## orthorhombic IrPS (Pmn21, #31)
r2SCAN results
unit cell volume: 93.78 Å³
number of formula units Z: 2
volume per atom: 15.63 Å³

## tetragonal Sc6GaAlC2 (P4/mmm, #123)
PBEsol results
conventional cell volume: 176.4 Å³
number of atoms in the cell: 10

## trigonal TiWN (P3m1, #156)
r2SCAN results
unit cell volume: 36.26 Å³
number of formula units Z: 1

## cubic argentous oxide (Fm-3m, #225)
PBEsol results
unit-cell volume: 180.5 Å³
number of formula units Z: 4

## tetragonal AgCuBeSiTe4 (I-4, #82)
HSE06+D3 results
unit cell volume (16 atoms): 404.5 Å³

## hcp Hf (P63/mmc)
MACE-MPA-0 (machine-learned potential) results
cell volume: 44.85 Å³
number of atoms in the cell: 2

## orthorhombic RaAg2GeSe4 (I222, #23)
r2SCAN+rVV10 results
unit cell volume: 437.4 Å³
number of formula units Z: 2
volume per atom: 27.34 Å³

## orthorhombic Hf2ZrPt3Al3 (Amm2, #38)
PBEsol results
cell volume V: 310.1 Å³
number of formula units Z: 2

## CaF2-type PtGa2
SevenNet-0 (machine-learned potential) results
conventional cell volume (Z = 4): 216.4 Å³

## YWN3 (C2/c)
PET-MAD-S 1.6 (machine-learned potential) results
conventional cell volume: 602.8 Å³
number of atoms in the cell: 40

## A-site-ordered BaPrMn2O6
PBE+U results
unit cell volume (Z = 1): 122.6 Å³

## Tm2Te5 (Cmcm)
r2SCAN+D4 results
conventional cell volume (Z = 4): 809.2 Å³

## ZrTaSeTe3 (P3m1)
r2SCAN+D3(BJ) results
volume of the unit cell (6 atoms): 165.2 Å³

## tetragonal Ru2TiCN2 (I4/mmm, #139)
r2SCAN results
conventional cell volume: 118.5 Å³
number of atoms in the cell: 12

## orthorhombic Ni6SiB2 (Immm, #71)
r2SCAN results
cell volume: 336.6 Å³
number of formula units Z: 4
volume per atom: 9.350 Å³

## tetragonal Mg2ZnCdSe4 (I-4, #82)
SCAN+rVV10 results
volume of the unit cell: 409.0 Å³
number of atoms in the cell: 16
volume per atom: 25.57 Å³

## KYCuO3 (Imm2)
r2SCAN results
unit cell volume: 160.2 Å³
number of atoms in the cell: 12

## hexagonal MgHf2C (P63/mmc, #194)
optB88-vdW results
conventional cell volume: 145.5 Å³
number of atoms in the cell: 8

## trigonal Ba2ZnF6 (P-3m1, #164)
r2SCAN results
volume of the unit cell: 130.5 Å³
number of formula units Z: 1
volume per atom: 14.50 Å³

## tetragonal URhGa5 (P4/mmm, #123)
r2SCAN results
cell volume: 126.6 Å³
number of atoms in the cell: 7
volume per atom: 18.08 Å³

## trigonal Hg2BeTe3 (P-3m1, #164)
HSE06 results
conventional cell volume (Z = 1): 149.5 Å³

## hexagonal MgHfAu2Si2 (P-6m2, #187)
r2SCAN+D3(BJ)-ATM results
volume of the unit cell: 102.9 Å³
number of formula units Z: 1

## CoSc2IO8 (Cmmm)
r2SCAN results
unit-cell volume: 273.8 Å³
number of formula units Z: 2

## Na2S (Pnma)
PET-OMat-S (machine-learned potential) results
volume of the unit cell: 261.1 Å³
number of formula units Z: 4